{"formula": "MgSiN2", "sg": "P3m1", "xc": "PBE+D3(BJ)", "unit cell volume (Z = 1) [Å³]": 43.16}
{"formula": "Bi2LaBa3", "sg": "Immm", "xc": "PBE", "cell volume (Z = 2) [Å³]": 514.1}